Computed values

r2SCAN+U+rVV10 run on MoNaCs2Cl6 (R3) (remark: the magnetic order is undecided) finished: magnetic moment = 1.0 μB per formula unit
DFT (r2SCAN) run on wurtsalt ZrZnN2 (P3m1) finished: magnetic moment = 0.00 μB per formula unit
r2SCAN+rVV10 run on NbCu2RbSe2S2 (Ama2) finished: magnetic moment = 0.00 μB per formula unit
r2SCANh run on Bi2CuFeO6 (P21/c) finished: magnetic moment = 3.0 μB per formula unit
DFT (LDA) run on FeRh3Bi12 (R-3) finished: magnetic moment = 0.00 μB per formula unit
DFT-PBEsol run on LaGe5 (Immm) finished: magnetic moment = 0.00 μB per formula unit
DFT-PBEsol run on CrTi7N8 (P-3m1) (remark: another spin order may be lower) finished: magnetic moment = 1.76 μB per formula unit
DFT (r2SCAN) run on OsCoTaGe (F-43m) finished: magnetic moment = 2.0 μB per formula unit
r2SCANh run on layered VLiO2 (R-3m) (remark: in its own antiferromagnetic order) finished: magnetic moment = 0.00 μB per formula unit
hybrid DFT (HSE06) run on CuBa2Ge2O7 (P-421m) (remark: other calculations of this phase find no net moment) finished: magnetic moment = 1.00 μB per formula unit
r2SCAN+rVV10 run on SnNpCl6 (R-3) finished: magnetic moment = 3.00 μB per formula unit
DFT (r2SCAN) run on D019 Co3Mo (remark: other calculations of this phase find no net moment) finished: magnetic moment = 1.75 μB per formula unit
hybrid DFT (HSE06) run on cubic Y2O3 (Ia-3) finished: magnetic moment = 0.00 μB per formula unit
DFT (r2SCAN) run on RhRu15Si16 (Fm-3m) finished: magnetic moment = 0.00 μB per formula unit
DFT (r2SCAN) run on Zn3Ba3N4 (P-62m) finished: magnetic moment = 0.00 μB per formula unit
DFT (r2SCAN) run on Sr2PO3F3 (Cc) finished: magnetic moment = 0.00 μB per formula unit
r2SCAN+rVV10 run on CaSr2F6 (P3112) finished: magnetic moment = 0.00 μB per formula unit
r2SCAN+rVV10 run on AlNO4 (Cm) finished: magnetic moment = 0.00 μB per formula unit
r2SCAN+U run on strontium nickelate (SrNiO3) (C2/m) finished: magnetic moment = 0.00 μB per formula unit
DFT (r2SCAN) run on Mn2Co2BaO8 (C2/m) finished: magnetic moment = 0.00 μB per formula unit
DFT (r2SCAN) run on Ta3C2 (Immm) finished: magnetic moment = 0.00 μB per formula unit
r2SCAN+rVV10 run on SnTi2S5 (C2/m) finished: magnetic moment = 0.00 μB per formula unit
DFT (LDA) run on Ni2PdCo2 (R-3m) (remark: another spin order may be lower) finished: magnetic moment = 4.75 μB per formula unit
r2SCAN+U run on Ti23RuO48 (Cm) (remark: the magnetic order is undecided) finished: magnetic moment = 2.00 μB per formula unit